Calculated properties

Within hybrid DFT (HSE06), the (11-20) facet of hexagonal MnCuGa (P-6m2) (4.1 Å film) is found to have a work function of 4.36 eV. The (1 0 3) face of tetragonal NdAg2Ge2 (I4/mmm, no. 139) (Ag termination above Ge) was studied in DFT (r2SCAN), where its work function equals 4.04 eV. The (110) facet of tetragonal ZrNb<sub>4</sub>Mn<sub>5</sub> (P4/mmm) (6.5 Å film) was studied in DFT (PBEsol), where its work function equals 4.44 eV. Within DFT-LDA, the (100) facet of tetragonal Rh<sub>3</sub>Al (I4/mmm) (3.8 Å film) is found to have a work function of 4.96 eV. The (110) facet of orthorhombic Bi<sub>3</sub>TiO<sub>7</sub> (C222<sub>1</sub>) (terminated by half a layer of O, with 2 O beneath) was studied in DFT (r2SCAN), where its work function equals 4.89 eV. Within DFT (PBEsol), the (0001) facet of rhombohedral Bi<sub>3</sub>Te<sub>4</sub> (R-3m) is found to have a work function of 4.43 eV. The (100) facet of orthorhombic FeCoB<sub>2</sub> (Amm2) (CoB-terminated, with FeB beneath) was studied in DFT (r2SCAN), where its work function equals 5.00 eV. The (201) facet of tetragonal Ti<sub>2</sub>Si (I4/mcm) was studied in DFT (r2SCAN), where its work function equals 3.66 eV. Within r²SCAN+D3(BJ)-ATM+SOC, the (010) facet of monoclinic Ag<sub>3</sub>Cu<sub>4</sub> (Cm) (6.9 Å film) is found to have a work function of 4.19 eV. The (101) facet of tetragonal Ca<sub>5</sub>Pd<sub>2</sub>Au (I4/mcm) (Ca-terminated, with Ca and Pd beneath) was studied in DFT (r2SCAN), where its work function equals 2.66 eV. The (110) facet of Heusler ScAg<sub>2</sub>In (ScAg<sub>2</sub>In-terminated, with ScAg<sub>2</sub>In beneath) was studied in DFT (r2SCAN), where its work function equals 4.15 eV. Within hybrid DFT (HSE06), the (101) facet of tetragonal Ca<sub>4</sub>ZrPd<sub>5</sub> (P4/mmm) (10.1 Å film) is found to have a work function of 3.37 eV. The (100) facet of tetragonal Ba<sub>5</sub>SrMg<sub>4</sub> (P4/mmm) (SrMg<sub>4</sub>-terminated, with 5 Ba beneath) was studied in DFT (r2SCAN), where its work function equals 3.09 eV. The (101) facet of tetragonal Sc<sub>4</sub>BBi<sub>2</sub> (I4/mmm) (Bi-terminated, with Sc beneath) was studied in DFT (r2SCAN), where its work function equals 4.00 eV. Within DFT (PBEsol), the (10-11) surface of Au4In2Sb (R-3m) (6.2 Å film) is found to have a work function of 4.43 eV. The (114) facet of orthorhombic La<sub>3</sub>Pd<sub>4</sub>Zn<sub>4</sub> (Immm) was studied in DFT (r2SCAN), where its work function equals 3.33 eV. The (012) facet of orthorhombic MnPd<sub>2</sub> (Pnma) was studied in DFT (r2SCAN), where its work function equals 4.42 eV. The (101) surface of SrGa6 (P4/nbm) (4.8 Å film) was studied in DFT (PBEsol) (remark: doubtful: the cells may differ in a second way, such as a distortion that only some of them made, so their differences needn't come from the stated change), where its work function equals 3.27 eV. The (001) surface of FePt2 (Cmcm) (ending in FePt2 over FePt2) was studied in DFT (r2SCAN), where its work function equals 5.06 eV. Within DFT (r2SCAN), the (201) surface of TbPdGe (Pnma) is found to have a work function of 3.54 eV. Within DFT (r2SCAN), the (100) surface of MgNi2Sn (Fm-3m) (ending in half a plane of Ni over MgSn) is found to have a work function of 4.23 eV. Within DFT (r2SCAN), the (111) facet of orthorhombic TaBe (Cmcm) is found to have a work function of 4.77 eV. The (0001) facet of trigonal InRu<sub>2</sub>O<sub>6</sub> (P-3m1) (In-terminated, with 3 O beneath) was studied in DFT (r2SCAN), where its work function equals 5.87 eV. Within DFT (r2SCAN), the (10-10) surface of TiPdGe (P-62m) (ending in TiPdGe over Pd) is found to have a work function of 4.39 eV. The (111) facet of orthorhombic YGe<sub>3</sub> (Cmcm) was studied in DFT (PBEsol), where its work function equals 3.73 eV. Within DFT (r2SCAN), a thin (0001)-oriented layer of Cu<sub>3</sub>Sn (about 8 Å thick, with In for the outermost Sn) is found to have a work function of 4.60 eV. Within DFT (r2SCAN), the (210) facet of tetragonal FeAl (P4/mmm) is found to have a work function of 4.30 eV. The (001) facet of orthorhombic AgCuNi<sub>2</sub>F<sub>8</sub> (Cmmm) (terminated by half a layer of AgF<sub>2</sub>, with Ni beneath) was studied in DFT (r2SCAN), where its work function equals 6.44 eV. Within DFT (r2SCAN), the (100) surface of IrAu4Zn5 (P4/mmm) (ending in IrAu4 over 5 Zn) is found to have a work function of 4.93 eV. The (001) facet of orthorhombic NbNi<sub>4</sub> (Imma) (12.2 Å film) was studied in DFT (r2SCAN), where its work function equals 4.77 eV. Within DFT (r2SCAN), the (10-11) surface of Zr6Ti12O (R-3m) is found to have a work function of 3.84 eV. The (11-20) facet of rhombohedral Rh<sub>3</sub>Se<sub>8</sub> (R-3) (terminated by half a layer of RhSe<sub>2</sub>, with Se beneath) was studied in DFT (r2SCAN), where its work function equals 5.24 eV.